At the r2SCAN+U level, Tl3Mg2VF9 (No. 164) shows a net magnetic moment of 3.0 μB per formula unit. At the r2SCAN+rVV10 level, La2RhBi4 (P-4m2) shows a net magnetic moment of 0.00 μB per formula unit.